DFT results

According to r2SCAN, rhombohedral Zn(NO<sub>3</sub>)<sub>2</sub> [R-3, no. 148] has an electron Fröhlich parameter α<sub>e</sub> of 10.6, an α<sub>h</sub> of 9.54 and an average longitudinal optical (LO) phonon energy of 40 meV.

At the r2SCAN+U shifted to the HSE06 gap level, trigonal PbCrAsO<sub>6</sub> [P312, no. 149] shows a n(0) of 2.84, an optical dielectric constant of 8.07, a real part of the complex refractive index at 589 nm of 1.98, a long-wavelength Δn of 0.318, a refractive-index anisotropy at 589 nm of 0.514 and a direct optical absorption onset E<sub>onset</sub> at 1 μm⁻¹ of 1.03 eV.